DFT results

We ran PET-OMat-S (machine-learned potential) on HfTiTe3 (P21/m, #11) and found that its cell volume (Z = 2) is 264.7 Å³. We ran PBE0 on EuMg2Sb2 (P-3m1) and found that its cell volume (Z = 1) is 149.2 Å³. We ran DFT (r2SCAN) on Ru3Ir (Pmm2, #25) and found that its cell volume is 54.89 Å³ and its number of atoms in the cell is 4. We ran r²SCAN+rVV10 on ZnTcO3F3 (R3) and found that its cell volume (hexagonal axes, 24 atoms) is 287.5 Å³. We ran rev-vdW-DF2 on SrGa2Se4 (I-4, #82) and found that its cell volume (Z = 2) is 383.2 Å³. When MgHgCdS3 (P3m1, #156) is calculated with DFT-PBEsol, the cell volume (Z = 1) is 145.5 Å³.